Simulation summary

| crystal | symmetry | system | theory | result |
|---|---|---|---|---|
| CaMoF₅ | C2/c, No. 15 | - | r2SCAN+U | V/N 16 Å^3/atom |
| ordered Cd₀.₄Zn₀.₆Te | I-4m2, No. 119 | applied [100]–[001] shear of +3.6% | r2SCAN meta-GGA | ΔE vs. the undeformed cell 3.259 meV/atom; shear stress component 0.932 GPa |
| Ca2Au4Al3Sn | P-4m2 | - | r2SCAN meta-GGA | ε′(633 nm) -11; imaginary part of the dielectric function at 633 nm 24 |
| GaIn3SbP2As | Cm | - | MACE-MPA-0+D3(BJ) (machine-learned potential) | V/N 27 Å^3/atom |
| (0001) Na₃ScBr₆ surface | P-31c, No. 163 | film 12.9 angstroms in thickness | DFT (PBEsol) | surface ionization energy 7.5 eV |
| SrPd(SO₄)₂ | R-3, No. 148 | - | r2SCAN meta-GGA | bulk elastic modulus 67 GPa |
| CsPr(CO3)2 | P-1 | - | r2SCAN meta-GGA | average QTAIM charge of Cs 0.91 e; average QTAIM charge of Pr 2.35 e; average QTAIM charge of C 2.34 e; average QTAIM charge of O -1.32 e |
| cadmium hafnate | R-3, No. 148 | keeping the CaHfO₃ lattice | r2SCAN meta-GGA | average nearest-neighbor distance 2.095 angstrom; average distance from the Cd site to its 6 nearest neighbors 2.375 angstrom |
| ZrPt₈ | I4/mmm, No. 139 | - | r2SCAN meta-GGA | bulk elastic modulus 254 GPa |
| MnAsO4 | Pnma | - | r2SCAN+U | electron effective mass me* along the b direction 0.71 mₑ; electron mass parallel to the a-axis 3.1 mₑ; electron effective mass along the c axis 10 mₑ |
| PtTeO | P4/mmm, No. 123 | - | PET-OMat-S (machine-learned potential) | θD^el 242.7 K |
| C30H36Cl4Mn2N6 | P-1 | - | r2SCAN+SOC | MCA constant 0.038 MJ/m³; E_MAE 0.094 meV per magnetic atom; spin magnetisation 0.15 T |